First-principles data

With r2SCAN+rVV10, we obtain for ZnTl3Br5 (space group Pnma, #62) a unit-cell volume (Z = 4) of 1156 Å³. With r2SCAN, we obtain for rock-salt indium monotelluride a unit-cell volume of 241.6 Å³ and a number of formula units Z of 4. With r2SCAN+rVV10, we obtain for K3La3UTe8 (space group R-3m) a unit cell volume (hexagonal axes) of 1813 Å³ and a number of formula units Z of 3. With LDA, we obtain for rock-salt lead telluride a unit cell volume of 263.9 Å³, a number of atoms in the cell of 8 and a volume per atom of 32.99 Å³. With LAK, we obtain for ordered Ta2.5Nb0.5Sb (space group P-4m2, #115) a volume of the unit cell of 152.5 Å³ and a number of atoms in the cell of 8. Calculations on MgPd2As (space group Pnma) with r2SCAN yield a unit cell volume of 266.3 Å³ and a number of formula units Z of 4. With PBEsol, we obtain for Ni2Cu3Ag4 (space group C2/m, #12) a volume of the conventional unit cell of 242.3 Å³ and a number of atoms in the cell of 18. With rVV10, we obtain for GdK3F6 (space group P2_1/c, #14) a unit cell volume of 377.2 Å³ and a number of formula units Z of 2. With r2SCAN, we obtain for ZnCu2Ti (space group P4/mmm, #123) a volume of the unit cell (4 atoms) of 53.40 Å³ and a volume per atom of 13.35 Å³. With r2SCAN, we obtain for BaMgAgSn2 (space group I-4m2) a cell volume (10 atoms) of 280.3 Å³ and a volume per atom of 28.03 Å³. Calculations on ZnSiSbP (space group I2_12_12_1, #24) with MACE-MPA-0 (machine-learned potential) yield a cell volume of 376.0 Å³ and a number of formula units Z of 4. Calculations on Ni2Ti4O (space group Fd-3m, #227) with HSE06 yield a unit-cell volume of 1432 Å³ and a number of atoms in the cell of 112. With r2SCAN, we obtain for Au2TiSi (space group I4/mmm) a unit cell volume of 255.0 Å³ and a number of formula units Z of 4. Calculations on WAlO2Cl4 (space group C2/m, #12) with r2SCAN+U+rVV10 yield a unit-cell volume of 299.0 Å³ and a number of atoms in the cell of 16. Calculations on Ge3C (space group P3m1, #156) with PET-MAD-S 1.6 (machine-learned potential) yield a unit-cell volume (8 atoms) of 136.6 Å³. Calculations on SnS3 (space group P-3) with r2SCAN+rVV10 yield a unit cell volume (24 atoms) of 565.7 Å³. With r2SCAN, we obtain for AlMgLi2 (space group F-43m, #216) a volume of the unit cell of 291.0 Å³ and a number of formula units Z of 4. With r2SCAN+U, we obtain for MoScBr6 (space group Pmma, #51) a unit cell volume (Z = 2) of 533.1 Å³. With PET-OMat-S (machine-learned potential), we obtain for TaNbRh4Al6 (space group I4/mmm) a unit cell volume of 351.1 Å³ and a number of atoms in the cell of 24. Calculations on cuprite-type silver oxide with MACE-MPA-0+D3(BJ) (machine-learned potential) yield a unit-cell volume of 108.4 Å³ and a number of formula units Z of 2. With PBEsol, we obtain for Al2Cu2NiPtTa2 (space group P-4m2, #115) a unit cell volume (Z = 1) of 112.5 Å³. Calculations on Ga2Cd2O5 (space group R3m, #160) with PBEsol yield a unit cell volume (hexagonal axes, Z = 3) of 340.4 Å³ and a volume per atom of 12.61 Å³. With PBEsol, we obtain for Zr2Hf2C3N (space group R-3m, #166) a unit cell volume (hexagonal axes, Z = 3) of 295.0 Å³. With r2SCAN, we obtain for CoTi3 (space group Pnma, #62) a volume of the conventional unit cell of 246.2 Å³ and a number of atoms in the cell of 16.